DFT results

compound & space group & system & theory & density of states within about 0.2 eV of the Fermi energy [states/eV per atom] \\
\hline
Mg$_{4}$CuPdGe$_{2}$ & P-6m2, no. 187 & [1-100] axis strained uniaxially by +2% & WC & 0.341 \\